Computed values

HSE06 gives HfZrGe2O8 [P-42m] (remark: doubtful: two programs disagree under PBEsol) a refractive index n (λ = 589 nm) of 2.121. r2SCAN+rVV10 predicts that Rb3Y3USe8 [R-3m] has a cohesive energy of the solid of 4.81 eV per atom and a crystallographic density D_x of 4.80 g/cm3. r2SCAN + SOC predicts that holes in Ho(OH)3 [P63/m] has a largest ratio of power factor to scattering time at 300 K of 5.0 ×10¹⁰ W/(m K² s), a largest ratio of power factor to scattering time at 600 K of 17 ×10¹⁰ W/(m K² s) and a largest ratio of power factor to scattering time at 900 K of 28 ×10¹⁰ W/(m K² s). r2SCAN + SOC predicts that ErBi [Fm-3m] (remark: The undoped crystal's own electrons and holes change the coefficient by 10 μV/K or more up to 10²¹ per cm³ at 300 K, up to 10²¹ at 600 K and up to 10²¹ at 900 K, and the second set's often at heavier doping and lower temperature too. Those values, of which some even have their sign reversed, hang on the overlap, and on giving electrons and holes the same relaxation time. r2SCAN can close a real gap. In the DFT code and without spin-orbit coupling, HSE06 gives these bands no gap) has an intrinsic conductivity per unit relaxation time (σ/τ) at T = 300 K of 140 ×10¹⁸ per Ω m s, an intrinsic conductivity per unit relaxation time (σ/τ) at T = 600 K of 140 ×10¹⁸ per Ω m s and an intrinsic conductivity per unit relaxation time (σ/τ) at T = 900 K of 140 ×10¹⁸ per Ω m s. r2SCAN predicts that hexagonal Au6Ba2Ge3 [P-62m, no. 189] has a N(E) within ~0.4 eV of E_F of 0.377 states/eV per atom. PBEsol+SOC gives tetragonal CoScZnZr [P4mm, no. 99] a net spin moment of 0.14 μ_B/atom. r2SCAN gives HfTaFe6 [P-6m2] an atomic volume of 13.6 A^3/atom. r2SCAN predicts that rhombohedral Cs3CuRb2Sb2 [R-3m, no. 166] (sheared by +1.5% between the [0001] and [11-20] axes) has a strain energy per atom of 0.134 meV/atom and a τ of 0.065 GPa. r2SCAN+U gives a (11-20)-oriented surface of rhombohedral nickel stannate (NiSnO3) [R3c, no. 161] (O termination above 2 O) a surface energy per unit area of 1.78 J/m². r2SCAN + SOC predicts that monoclinic Cd2PSb3Sn2 [C2, no. 5] (remark: The undoped crystal's own electrons and holes change the coefficient by 10 μV/K or more up to 10¹⁸ per cm³ at 300 K, up to 10¹⁹ at 600 K and up to 10²⁰ at 900 K, and the second set's often at heavier doping and lower temperature too. Those values, of which some even have their sign reversed, hang on the gap, and on giving electrons and holes the same relaxation time. r2SCAN usually makes a gap too narrow. HSE06 gives these bands a gap of 0.26 eV) has an undoped Seebeck coefficient along the third-best conducting direction at 600 K of -88 μV/K and an undoped Seebeck coefficient along the third-best conducting direction at 900 K of -94 μV/K. r2SCAN + SOC gives hole transport in triclinic B4Bi2CaO10 [P-1, no. 2] a thermoelectric power (TEP) at 900 K with doping of 1e+18 per cubic centimetre of 754 μV/K, a thermoelectric power (TEP) at 900 K with doping of 1e+19 per cubic centimetre of 556 μV/K, a thermoelectric power (TEP) at 900 K with doping of 1e+20 per cubic centimetre of 356 μV/K and a thermoelectric power (TEP) at 900 K with doping of 1e+21 per cubic centimetre of 151 μV/K. r2SCAN+rVV10 with HSE06 band edges predicts that Fm-3m GeTe(110) on Fddd InOF(101) has a VBO (film relative to the substrate) of 3.75 eV and a CBO (film relative to the substrate) of 0.89 eV. r2SCAN with HSE06 band edges predicts that NaRhZrO4 [Imma] has a p-type pinning energy E_pin(p) − E_VBM of 0.70 eV and an n-type doping limit below the CBM of 1.71 eV. r2SCAN gives rhombohedral O6Sc3V [R-3, no. 148] an atomic volume of 11.5 A^3/atom. r2SCAN predicts that monoclinic LuS6ScY2 [C2/m, no. 12] has an average electron effective mass of 0.56 m₀. PBEsol gives tetragonal BiBr2Sr2 [I4/mmm, no. 139] an atomic volume of 34.9 A^3/atom. r2SCAN gives hexagonal EuPr [P-6m2, no. 187] (remark: 4f moments left out) a largest atom-resolved magnetic moment of 7.30 μ_B, a magnetization of 0.00 T, an absolute spin polarisation at the Fermi level of 0.00 % and an energy gain of the FM state over the most stable alternative spin configuration of -17 meV per magnetic atom. r2SCAN predicts that monoclinic KCmW2O8 [C2/c, no. 15] has a Cm-site μ_spin magnitude (incl. SO coupling) of 6.23 μ_B. EV93 predicts that the neutral Sc_{Y} defect in tetragonal ScTeY [P4/nmm, no. 129] (24-site supercell) has a N(E) within ~0.4 eV of E_F of 0.859 states/eV per atom. HSE06 + SOC gives Ag3Bi3SnSe8 [R-3m] an intrinsic a-axis conductivity normalised by the relaxation time τ at 300 K of 0.00063 ×10¹⁸ per Ω m s, an intrinsic a-axis conductivity normalised by the relaxation time τ at 600 K of 0.14 ×10¹⁸ per Ω m s, an intrinsic a-axis conductivity normalised by the relaxation time τ at 900 K of 1.1 ×10¹⁸ per Ω m s, an intrinsic c-axis conductivity per unit relaxation time (σ_c/τ) at T = 300 K of 0.00026 ×10¹⁸ per Ω m s, an intrinsic c-axis conductivity per unit relaxation time (σ_c/τ) at T = 600 K of 0.066 ×10¹⁸ per Ω m s and an intrinsic c-axis conductivity per unit relaxation time (σ_c/τ) at T = 900 K of 0.60 ×10¹⁸ per Ω m s. r2SCAN gives CdAl4As4S [R3m] a c_v at 298 K of 0.401 J/(g K). r2SCAN predicts that Ni2Rh3 [C2/m] has a magnetization of 0.62 T and an electron spin polarisation at ε_F of -12 %. HSE06 gives rhombohedral H8K3Rb5 [R-3m, no. 166] a calculated bandgap of 3.98 eV. r2SCAN gives monoclinic BrNd3S8Si2(001) [C2/c, no. 15] (Si termination above S, from the bulk band edges) (remark: 4f levels left out) a surface IP of 6.40 eV. HSE06 gives orthorhombic LiO4PV [Cmcm, no. 63] a calculated bandgap of 4.48 eV. r2SCAN gives cubic gadolinia (Gd2O3) [Ia-3, no. 206] a formation energy of -3.72 eV per atom. Measurements on it find a formation enthalpy of -434 kcal/mol. rVV10 predicts that Sn2PtS3Se3 [P3m1] (+2.4% uniaxial strain along [0001]) has a strain energy per atom of 0.955 meV/atom and a uniaxial stress σ (positive in tension) of 0.555 GPa. r2SCAN+rVV10 gives C16H16ClN3O4 [P-1] an average volume of carbon atoms by Bader partitioning of 8.8 Å^3, an average volume of hydrogen atoms by Bader partitioning of 6.4 Å^3, an average volume of oxygen atoms by Bader partitioning of 16.2 Å^3, an average volume of nitrogen atoms by Bader partitioning of 12.5 Å^3 and an average volume of chlorine atoms by Bader partitioning of 30.7 Å^3. r2SCAN gives tetragonal IrLaPdSb2 [P4/nmm, no. 129] an ε″ (interband, 3 eV) of 12 and an ε″ (interband, 5 eV) of 6.7. r2SCAN+rVV10 gives rhombohedral BaSb2Sn2 [R-3m, no. 166] an ε_1 at 633 nm of 21 and an optical dielectric constant (imaginary part, 633 nm) of 11. r2SCAN+rVV10 predicts that monoclinic Ba8CuGa2N8Zn(31-4) [C2/m, no. 12] has a surface IP of 2.35 eV. HSE06 gives trigonal CuLaS2 [P3m1, no. 156] (sheared by +0.75% between the [0001] and [1-100] axes) a calculated smallest direct gap of 3.034 eV, a strain energy per atom of 0.077 meV/atom and a τ of 0.143 GPa.